compound; symmetry; method; remark; result
monoclinic Mn1 S6 Si1 W1; Pm, #6; r2SCAN+rVV10; the magnetic order is undecided; net moment per formula unit 0.00 μB
InTaF3; P1; DFT-r2SCAN; -; net magnetic moment 0.00 μB/formula unit
rhombohedral Th2 Zn17; R-3m, #166; DFT-r2SCAN; -; net moment 0.00 μB/formula unit
cubic Pt1 Re1 Sb1; F-43m, #216; DFT-PBEsol; another spin order may be lower; total magnetic moment per formula unit 1.42 μB
rhombohedral Te4 Ti3; R-3m, #166; LDA+SOC; other calculations of this phase find no net moment; magnetic moment 2.34 μB/formula unit
trigonal Nb2 Pb1 S4 Sn1; P-3m1, #164; r2SCAN+rVV10; -; total spin moment per formula unit 0.00 μB
tetragonal Ge1 O6 W2; P42/mnm, #136; DFT-r2SCAN; -; net magnetisation per formula unit 0.00 μB
rhombohedral Ge1 Se1 Sn4 Te4; R3m, #160; HSE06+D3; -; total magnetic moment per formula unit 0.00 μB
hexagonal In1 Ni3; P63/mmc, #194; PBEsol+SOC; -; magnetic moment 0.48 μB per formula unit
tetragonal Cu3 O2 Tl1; I4/mmm, #139; r2SCAN+U; -; magnetic moment 0.00 μB/formula unit
Cs2Ni3S4; P63/mmc; r2SCAN+rVV10; -; total spin moment 0.00 μB per formula unit
geikielite (MgTiO3); -; r2SCAN+rVV10; -; total magnetic moment 0.00 μB per formula unit
cubic Al2 B6 Ni20 V1; F-43m, #216; DFT-r2SCAN; -; net magnetisation per formula unit 0.00 μB
tetragonal Mo3 Ta2; I4/mmm, #139; DFT-r2SCAN; -; net magnetisation per formula unit 0.00 μB
ScTiFe2Re2; Imm2; LDA (VWN); another spin order may be lower; magnetic moment 2.91 μB/formula unit
orthorhombic Au1 Se1; Fmmm, #69; vdW-DF-cx; -; total spin moment 0.00 μB/formula unit
NdOS; Cmce; DFT-r2SCAN; 4f moments left out; net magnetic moment 0.00 μB per formula unit
monoclinic Au1 Co2 Zn1; C2/m, #12; WC; another spin order may be lower; magnetic moment per formula unit 2.89 μB
monoclinic Al1 O4 Rb1 Ti1; P21/m, #11; r2SCAN+rVV10; -; total magnetic moment per formula unit 0.00 μB
monoclinic Ni1 O8 Pb1 S2; C2/m, #12; r2SCAN+U; -; magnetic moment per formula unit 0.00 μB
BaSr3V2O8; Amm2; vdW-DF; another spin order may be lower; total spin moment per formula unit 1.76 μB
triclinic Mo2 Ru1 Se4; P-1, #2; DFT-r2SCAN; -; net magnetic moment 0.00 μB/formula unit
tetragonal Ga1 In4 Nb2; P4/mbm, #127; DFT-r2SCAN; -; total spin moment 0.00 μB/formula unit
orthorhombic Cu2 S4 Si1 Zn1; Pmn21, #31; r2SCAN+rVV10; -; magnetic moment 0.00 μB/formula unit
tetragonal As2 V1 Zr2; P4/nmm, #129; DFT-PBEsol; -; total magnetic moment 0.00 μB/formula unit
orthorhombic Ba6 In1 Ni2; Immm, #71; DFT-r2SCAN; -; total magnetization 1.65 μB per formula unit
Li2Si2O5; Aem2; DFT-r2SCAN; -; magnetic moment 0.00 μB per formula unit
hexagonal Mg1 N6; P63/m, #176; DFT-PBEsol; -; net moment 0.00 μB/formula unit
trigonal Ho2 O3; P-3m1, #164; HSE03; not the ground state; total magnetization 8.0 μB per formula unit
cubic I1 Li1 O6 Ra2; Fm-3m, #225; DFT-r2SCAN; -; magnetic moment 0.00 μB/formula unit
hexagonal Na2 O1; P63mc, #186; DFT-r2SCAN; -; magnetic moment 0.00 μB per formula unit
orthorhombic Co1 Li1 Mn1 O4; Imma, #74; DFT-r2SCAN; other calculations of this phase find no net moment; magnetic moment 3.00 μB per formula unit